When Cr3F7 [P-1] is calculated with r²SCAN+U, the mass density is 3.07 g/cm³ and the E_compound − E_competing phases is 59 meV atom⁻¹.
We ran PBEsol on InAlPAs [Pmm2] (on the lattice of InGaPAs) and found that its mean nearest-neighbor separation is 2.449 Å and its average distance from the Al site to its 4 nearest neighbors is 2.428 Å.
When the (100) surface of La2IrSi [I4/mmm] is calculated with r²SCAN+rVV10, the surface formation energy is 0.19 J/m2.
When CrMn3Co2Ge2 [P-4m2] is calculated with r2SCAN, the net spin moment is 0.62 μB/atom.
We ran MACE-MPA-0 (machine-learned potential) on zinc-blende boron phosphide [F-43m] (under uniaxial strain of -0.75% in the [111] direction) and found that its strain energy per atom is 0.694 meV atom⁻¹ and its uniaxial stress (tension positive) is -2.563 GPa.
We ran r2SCAN on LaAu2Ge2 [I4/mmm] and found that its shear modulus is 37 GPa and its Young's modulus E is 99 GPa.
When a crystal of GaAs with beryllium doping of 10^19.22 per cm³, thermally annealed at 550 °C following 650 °C growth at anion share 0.57 under hydrogen at 10^−1 bar is calculated with VASP (PBEsol with hybrid band edges), the log₁₀ of the hole density in cm⁻³ is 19.22, the acceptor ionization energy E_A is 0.0202 eV, the log10 of the compensating charge density in e/cm³ is 15.62 and the supersaturation (μ − μ_sat) is -0.215 eV.
We ran spin-polarised G₀W₀@HSE06 on NiCr2S4 [C2/m] (start: HSE06) and found that its energy of the lowest unoccupied d state relative to the CBM (G0W0 on HSE06) is 0.00 eV.